crystal & symmetry & method & result \\
\hline
Fe$_{5}$Rh$_{3}$ & #65 & r²SCAN & C$_{44}$ 82.0 GPa; C$_{55}$ 123 GPa; C$_{66}$ 125 GPa \\
PuRb$_{2}$Se$_{6}$U & #225 & r²SCAN+rVV10 & lightness (L*) 54; redness (a*) -2; b* value -5; chroma C* 6 \\